Calculated properties

compound, symmetry, functional, unit cell volume (Z = 2) [Å³]
Mg6 Pr1 Pt3, Amm2, r2SCAN, 423.0